Computed values

- Sn3GeO8 (Immm), self-trapped hole: DFT (r2SCAN) self-trapping energy 0.24 eV, trap level above the valence band edge 1.23 eV, structural distortion energy ΔE_dist 0.99 eV, barrier height for site-to-site hopping 0.24 eV
- Mg2HgCdSe4 (I-42m), self-trapped electron: r²SCAN+rVV10 (remark: no self-trapped carrier was found) self-trapping energy 0.00 eV
- CaAl2Te4 (P4/nbm), self-trapped electron: r²SCAN+rVV10 (remark: no self-trapped carrier was found) self-trapping energy 0.00 eV
- beta-B2O3 (Cmc21), self-trapped electron: DFT (r2SCAN) self-trapping energy 2.28 eV, energy level below the conduction band minimum 6.03 eV, structural distortion energy ΔE_dist 3.75 eV
- Zn5TeSe4 (I-4m2), self-trapped hole: DFT (r2SCAN) (remark: no self-trapped carrier was found) self-trapping energy 0.00 eV
- Sr2In2O5 (C2/m), self-trapped electron: DFT (r2SCAN) (remark: no self-trapped carrier was found) self-trapping energy 0.00 eV
- CuAu-ordered GaAlN2 (P-4m2), self-trapped hole: DFT (r2SCAN) (remark: no self-trapped carrier was found) self-trapping energy 0.00 eV
- CaMg(AsO4)F (C2/c), self-trapped hole: DFT (r2SCAN) self-trapping energy 1.13 eV, trap level above the valence band edge 2.77 eV, structural distortion energy ΔE_dist 1.64 eV
- SrCuSeF (P4/nmm), self-trapped electron: DFT (r2SCAN) (remark: no self-trapped carrier was found) self-trapping energy 0.00 eV
- Ca3Cu2Zn2As4 (P-3m1), self-trapped electron: DFT (r2SCAN) (remark: no self-trapped carrier was found) self-trapping energy 0.00 eV
- rhombohedral LaAlO3 (R-3c), self-trapped hole: DFT (r2SCAN) self-trapping energy 0.33 eV, trap level above the valence band edge 1.15 eV, structural distortion energy ΔE_dist 0.82 eV
- Ti2Rh2SbAs (Pm), self-trapped hole: DFT (r2SCAN) (remark: no self-trapped carrier was found) self-trapping energy 0.00 eV
- CdPdF6 (R-3), self-trapped electron: DFT (r2SCAN) self-trapping energy 0.93 eV, energy level below the conduction band minimum 1.92 eV, structural distortion energy ΔE_dist 0.99 eV, barrier height for site-to-site hopping 0.35 eV
- Ba3Sn2P4 (P2_1/c), self-trapped electron: r²SCAN+rVV10 (remark: no self-trapped carrier was found) self-trapping energy 0.00 eV
- SrGe2P2 (P4_2mc), self-trapped hole: DFT (r2SCAN) (remark: no self-trapped carrier was found) self-trapping energy 0.00 eV
- Ag2Ti4O9 (C2/m), self-trapped electron: DFT (r2SCAN) self-trapping energy 0.26 eV, energy level below the conduction band minimum 0.89 eV, structural distortion energy ΔE_dist 0.63 eV, barrier height for site-to-site hopping 0.13 eV
- Mg2In2Se5 (P-3m1), self-trapped hole: r²SCAN+rVV10 self-trapping energy 0.12 eV, trap level above the valence band edge 0.64 eV, structural distortion energy ΔE_dist 0.52 eV
- columbite-type MgV2O6, self-trapped electron: DFT (r2SCAN) self-trapping energy 0.48 eV, energy level below the conduction band minimum 1.19 eV, structural distortion energy ΔE_dist 0.71 eV, barrier height for site-to-site hopping 0.12 eV
- Sr2MgTeO6 (C2/m), self-trapped electron: DFT (r2SCAN) self-trapping energy 0.31 eV, energy level below the conduction band minimum 1.88 eV, structural distortion energy ΔE_dist 1.57 eV
- MgSi2B12 (Pnma), self-trapped electron: DFT (r2SCAN) (remark: no self-trapped carrier was found) self-trapping energy 0.00 eV
- CoSbS3 (Pnma), self-trapped electron: DFT (r2SCAN) (remark: no self-trapped carrier was found) self-trapping energy 0.00 eV
- HgIn4P4S (R3m), self-trapped hole: r²SCAN+rVV10 (remark: no self-trapped carrier was found) self-trapping energy 0.00 eV
- MoS2 (P6_3/mmc), self-trapped electron: r²SCAN+rVV10 (remark: The perfect crystal gains by a distortion that a defect or a carrier set off in another calculation, so it is probably unstable at 0 K, and these numbers are for the undistorted form; no self-trapped carrier was found) self-trapping energy 0.00 eV
- CdAlSbS (R3m), self-trapped hole: r²SCAN+rVV10 (remark: no self-trapped carrier was found) self-trapping energy 0.00 eV